formula & space group & case & method & remark & result \\
\hline
AuSn2S & R-3m & - & DFT (r2SCAN) & - & imaginary part of the interband dielectric function at 0.5 eV 42; imaginary part of the interband dielectric function at 0.75 eV 39; imaginary part of the interband dielectric function at 1 eV 41; imaginary part of the interband dielectric function at 1.25 eV 37; imaginary part of the interband dielectric function at 1.5 eV 28; imaginary part of the interband dielectric function at 2 eV 27 \\
Li2ZrAs2 & P-3m1 & - & DFT (r2SCAN) & - & reflectance at 450 nm 24 %; reflectance at 550 nm 44 %; reflectance at 633 nm 47 %; reflectance at 650 nm 46 % \\
HfNbGe & Pnma & - & DFT (r2SCAN) & - & V/N 18 Å3/atom \\
La4NbN5 & I4 & - & DFT (r2SCAN) & - & Nb–N nearest-neighbor distance 1.89 Å; La–N nearest-neighbor distance 2.47 Å \\
SrAuZn3 & I4mm & - & DFT (r2SCAN) & - & mean Bader atomic volume of strontium 19.0 Å^3; mean Bader atomic volume of gold 28.5 Å^3; mean Bader atomic volume of zinc 18.5 Å^3 \\
HfS2Br2 & C2/m & - & HSE06+D3 & - & V/N 27 Å3/atom \\
spinel MnRh2O4 & - & - & r2SCAN+U & - & Mn 3d orbital occupancy per atom 5.2; occupied Mn 3d band center relative to the valence band maximum -3.21 eV; Rh 4d orbital occupancy per atom 7.3; occupied Rh 4d band center relative to the valence band maximum -2.25 eV; O 2p orbital occupancy per atom 5.0; occupied O 2p band center relative to the valence band maximum -4.82 eV \\
TaNi6Sn & P4/mmm & +2% (110) biaxial strain, out-of-plane dimension fixed & DFT (PBEsol) & - & lowest zone-centre optic mode frequency (negative when imaginary) 104.8 cm-1 \\
ordered GeTe0.75Se0.25 & P2/c & - & r2SCAN+rVV10 shifted to the HSE06 gap & - & n(589 nm) at 35° from the a axis 3.61; n(589 nm) at 55° from c 4.75; refractive index for 589 nm light polarised parallel to the b-axis 5.19 \\
amorphous BH (atomic ratio B:H = 73:27, ρ = 2.136 g/cm³) & - & - & r2SCAN+rVV10 & a learned potential made the glass; the glass is under strong stress; the alloy has partly unmixed & harmonic lattice specific heat CV at 100 K 0.160 kJ/(kg K); harmonic lattice specific heat CV at 150 K 0.381 kJ/(kg K); harmonic lattice specific heat CV at 200 K 0.655 kJ/(kg K); harmonic lattice specific heat CV at 250 K 0.940 kJ/(kg K); harmonic lattice specific heat CV at room temperature 1.21 kJ/(kg K); harmonic lattice specific heat CV at 400 K 1.64 kJ/(kg K) \\
amorphous Si0.59Y0.35Ge0.06Ox & - & - & r2SCAN with HSE06's shift & a learned potential made the glass & theoretical Tauc gap energy ET 6.329 eV; n (λ = 633 nm) 1.671 \\
Tl3BSe3 & P21/m & - & r2SCAN+rVV10 & - & bulk modulus K 22 GPa \\